formula  symmetry  case  theory  remark  result
rhombohedral AlZnSbTe  R3m, no. 160  antimony antisite on the tellurium site, in the growth environment that most promotes this defect  r2SCAN+rVV10 with HSE06 band edges  -  ΔE_f(q = 0) with the Fermi energy at the VBM 0.72 eV; ΔE_f(q = -1) with the Fermi energy at the VBM 0.77 eV
antiperovskite BiSr3N  -  oxygen on the nitrogen site, in the growth environment that most promotes this defect  r2SCAN+rVV10 with HSE06 band edges  further charges may be stable; Its formation energy is below zero at every Fermi level, so either the crystal takes up this defect in bulk, or a competing phase that would limit it isn't listed  ΔE_f(q = +1) with the Fermi energy at the VBM -1.13 eV
Bi6SeO12  R-3  interstitial Bi, in equilibrium with the phases into which the crystal would decompose  r2SCAN with HSE06 band edges  further charges may be stable  ΔE_f(q = +5) with the Fermi energy at the VBM -2.31 eV; ΔE_f(q = +4) with the Fermi energy at the VBM -1.53 eV; ΔE_f(q = +3) with the Fermi energy at the VBM -0.99 eV; ΔE_f(q = +2) with the Fermi energy at the VBM -0.13 eV; ΔE_f(q = +1) with the Fermi energy at the VBM 0.84 eV
monoclinic La2ZnTiO6 (lanthanum zinc titanate)  P21/c, no. 14  aluminum on the zinc site, in the growth environment that most promotes this defect  r2SCAN with HSE06 band edges  further charges may be stable  ΔE_f(q = +1) with the Fermi energy at the VBM -2.80 eV
tetragonal ZnCs3H5  I4/mcm, no. 140  vacant zinc site, chemical potentials set by the host's decomposition products  r2SCAN with HSE06 band edges  further charges may be stable  ΔE_f(q = +2) with the Fermi energy at the VBM -1.50 eV; ΔE_f(q = +1) with the Fermi energy at the VBM 0.21 eV; ΔE_f(q = 0) with the Fermi energy at the VBM 1.76 eV; ΔE_f(q = -1) with the Fermi energy at the VBM 5.16 eV; ΔE_f(q = -2) with the Fermi energy at the VBM 7.40 eV
trigonal Zn2TeSe  P3m1, no. 156  lithium on the zinc site, Wyckoff position 1a at (0, 0, 0), chemical potentials most favourable to the defect  r2SCAN+rVV10 with HSE06 band edges  -  ΔE_f(q = 0) with the Fermi energy at the VBM 0.47 eV; ΔE_f(q = -1) with the Fermi energy at the VBM 0.54 eV
monoclinic Mg2TeSe  Cm, no. 8  tellurium antisite on the selenium site, Wyckoff position 2a at (0.93, 0, 0.29), chemical potentials most favourable to the defect  r2SCAN+rVV10 with HSE06 band edges  -  ΔE_f(q = +1) with the Fermi energy at the VBM -0.10 eV; ΔE_f(q = 0) with the Fermi energy at the VBM -0.09 eV; ΔE_f(q = -1) with the Fermi energy at the VBM 3.44 eV; ΔE_f(q = -2) with the Fermi energy at the VBM 6.86 eV
orthorhombic CuYBaTe3  Cmcm, no. 63  vacant tellurium site, 8f position, fractional coordinates 0, 0.36, 0.56, synthesis conditions most favouring the defect  r2SCAN+rVV10 with HSE06 band edges  further charges may be stable  ΔE_f(q = +2) with the Fermi energy at the VBM 1.50 eV; ΔE_f(q = 0) with the Fermi energy at the VBM 2.97 eV
MgB12C2  Imma  P on C's site, in the growth that favours it most  r2SCAN with HSE06 band edges  -  ΔE_f(q = +1) with the Fermi energy at the VBM -0.65 eV; ΔE_f(q = 0) with the Fermi energy at the VBM 2.25 eV
monoclinic InSiSe3  C2/m, no. 12  phosphorus on the selenium site, Wyckoff position 4i (0.31, 0, 0.39), at the chemical potential limit that most favours the defect  r2SCAN+rVV10 with HSE06 band edges  further charges may be stable  ΔE_f(q = +1) with the Fermi energy at the VBM 0.87 eV; ΔE_f(q = -1) with the Fermi energy at the VBM 1.08 eV
triclinic TaZnO3F  P-1, no. 2  sulfur on the fluorine site, in the growth environment that most promotes this defect  r2SCAN with HSE06 band edges  further charges may be stable  ΔE_f(q = +3) with the Fermi energy at the VBM -4.82 eV; ΔE_f(q = +2) with the Fermi energy at the VBM -2.03 eV; ΔE_f(q = 0) with the Fermi energy at the VBM 2.69 eV; ΔE_f(q = -1) with the Fermi energy at the VBM 5.40 eV
hexagonal MoWTe2Se2  P-6m2, no. 187  vanadium on the tungsten site, in the growth environment that most promotes this defect  r2SCAN+rVV10 with HSE06 band edges  -  ΔE_f(q = 0) with the Fermi energy at the VBM 0.71 eV; ΔE_f(q = -1) with the Fermi energy at the VBM 0.79 eV
triclinic MgGe2O5  P-1, no. 2  germanium antisite on the magnesium site, in the growth environment that most promotes this defect  r2SCAN with HSE06 band edges  further charges may be stable  ΔE_f(q = +2) with the Fermi energy at the VBM -4.50 eV; ΔE_f(q = +1) with the Fermi energy at the VBM -1.04 eV; ΔE_f(q = 0) with the Fermi energy at the VBM 2.06 eV
hexagonal Al5C3N  P63/mmc, no. 194  interstitial carbon, in the growth environment that most promotes this defect  r2SCAN with HSE06 band edges  -  ΔE_f(q = +1) with the Fermi energy at the VBM 2.29 eV; ΔE_f(q = 0) with the Fermi energy at the VBM 3.36 eV; ΔE_f(q = -1) with the Fermi energy at the VBM 4.95 eV; ΔE_f(q = -2) with the Fermi energy at the VBM 6.64 eV
orthorhombic PdZnSr2O5  Cmc21, no. 36  interstitial oxygen, chemical potentials set by the host's decomposition products  r2SCAN with HSE06 band edges  further charges may be stable  ΔE_f(q = 0) with the Fermi energy at the VBM 1.18 eV
orthorhombic Ag2ZrSe2O6F2  Cmce, no. 64  interstitial oxygen, chemical potentials set by the host's decomposition products  r2SCAN with HSE06 band edges  further charges may be stable  ΔE_f(q = 0) with the Fermi energy at the VBM 1.60 eV; ΔE_f(q = -1) with the Fermi energy at the VBM 4.42 eV; ΔE_f(q = -2) with the Fermi energy at the VBM 6.16 eV
trigonal AlZnAgF6  P-31c, no. 163  indium on the zinc site, in the growth environment that most promotes this defect  r2SCAN with HSE06 band edges  further charges may be stable  ΔE_f(q = 0) with the Fermi energy at the VBM 2.58 eV; ΔE_f(q = -1) with the Fermi energy at the VBM 5.67 eV
wurtzite-derived zinc silicon nitride  -  carbon on the nitrogen site, Wyckoff position 4a at (0.11, 0.15, 0.41), chemical potentials most favourable to the defect  r2SCAN with HSE06 band edges  -  ΔE_f(q = 0) with the Fermi energy at the VBM 2.57 eV; ΔE_f(q = -1) with the Fermi energy at the VBM 4.43 eV
orthorhombic GaZnON  Pca21, no. 29  carbon on the nitrogen site, chemical potentials set by the host's decomposition products  r2SCAN with HSE06 band edges  -  ΔE_f(q = +1) with the Fermi energy at the VBM 2.37 eV; ΔE_f(q = 0) with the Fermi energy at the VBM 3.01 eV; ΔE_f(q = -1) with the Fermi energy at the VBM 4.44 eV
monoclinic Sr5SeS4  C2/m, no. 12  selenium antisite on the sulfur site, Wyckoff position 4i (0.4, 0, 0.1), at the chemical potential limit that most favours the defect  r2SCAN+rVV10 with HSE06 band edges  -  ΔE_f(q = +1) with the Fermi energy at the VBM -0.02 eV; ΔE_f(q = 0) with the Fermi energy at the VBM 0.04 eV
wurtz-stannite HgCu2SiSe4  -  nitrogen on the selenium site, Wyckoff position 2a at (0, 0.29, 0.84), chemical potentials most favourable to the defect  r2SCAN with HSE06 band edges  -  ΔE_f(q = 0) with the Fermi energy at the VBM 3.31 eV; ΔE_f(q = -1) with the Fermi energy at the VBM 3.35 eV
tetragonal Ga2GeTe  I-42d, no. 122  boron on the germanium site, in the growth environment that most promotes this defect  r2SCAN+rVV10 with HSE06 band edges  -  ΔE_f(q = 0) with the Fermi energy at the VBM 1.26 eV; ΔE_f(q = -1) with the Fermi energy at the VBM 1.28 eV
Pd(IO3)2  Pbca  Cl on O's site, site 8c at 0.12 0.68 0.61, in equilibrium with the phases into which the crystal would decompose  r2SCAN+rVV10 with HSE06 band edges  -  ΔE_f(q = +1) with the Fermi energy at the VBM 0.78 eV; ΔE_f(q = 0) with the Fermi energy at the VBM 2.36 eV; ΔE_f(q = -1) with the Fermi energy at the VBM 4.16 eV
O1-nickel dioxide  -  interstitial oxygen, chemical potentials set by the host's decomposition products  r2SCAN+rVV10 with HSE06 band edges  further charges may be stable  ΔE_f(q = 0) with the Fermi energy at the VBM 1.64 eV
AcSF  P4/nmm  Mg on Ac's site, in the growth that favours it most  r2SCAN with HSE06 band edges  further charges may be stable  ΔE_f(q = 0) with the Fermi energy at the VBM 2.54 eV; ΔE_f(q = -1) with the Fermi energy at the VBM 3.30 eV
cubic Cu3Tb3Sb4  I-43d, no. 220  interstitial copper, in the growth environment that most promotes this defect  r2SCAN with HSE06 band edges  -  ΔE_f(q = +1) with the Fermi energy at the VBM 0.95 eV; ΔE_f(q = 0) with the Fermi energy at the VBM 1.52 eV
rhombohedral ScBiTe3  R3m, no. 160  hydrogen interstitial, in the growth environment that most promotes this defect  r2SCAN+rVV10 with HSE06 band edges  -  ΔE_f(q = +1) with the Fermi energy at the VBM 1.21 eV; ΔE_f(q = 0) with the Fermi energy at the VBM 2.04 eV; ΔE_f(q = -1) with the Fermi energy at the VBM 2.61 eV
Mg2Cd3TeS4  I-4m2  Fe on Mg's site, in the growth that favours it most  r2SCAN+rVV10 with HSE06 band edges  -  ΔE_f(q = +1) with the Fermi energy at the VBM -0.03 eV; ΔE_f(q = 0) with the Fermi energy at the VBM 0.26 eV; ΔE_f(q = -1) with the Fermi energy at the VBM 2.30 eV
PX-phase lead titanium oxide  -  thallium on the lead site, in the growth environment that most promotes this defect  r2SCAN with HSE06 band edges  -  ΔE_f(q = +1) with the Fermi energy at the VBM -0.23 eV; ΔE_f(q = 0) with the Fermi energy at the VBM 1.07 eV; ΔE_f(q = -1) with the Fermi energy at the VBM 2.04 eV
monoclinic Bi3LaSe6  P21/m, no. 11  nitrogen on the selenium site, Wyckoff position 2e (0.97, 0.25, 0.11), at the chemical potential limit most favorable to the defect  r2SCAN+rVV10 with HSE06 band edges  further charges may be stable  ΔE_f(q = +3) with the Fermi energy at the VBM 3.65 eV; ΔE_f(q = +2) with the Fermi energy at the VBM 2.96 eV; ΔE_f(q = +1) with the Fermi energy at the VBM 3.26 eV; ΔE_f(q = -1) with the Fermi energy at the VBM 3.73 eV
monoclinic WScN3  P21/m, no. 11  interstitial scandium, chemical potentials set by the host's decomposition products  r2SCAN with HSE06 band edges  further charges may be stable  ΔE_f(q = +3) with the Fermi energy at the VBM -3.47 eV; ΔE_f(q = +2) with the Fermi energy at the VBM -1.80 eV
cubic magnesium phosphide  -  lithium interstitial, in the growth environment that most promotes this defect  r2SCAN with HSE06 band edges  -  ΔE_f(q = +1) with the Fermi energy at the VBM -1.72 eV; ΔE_f(q = 0) with the Fermi energy at the VBM 0.48 eV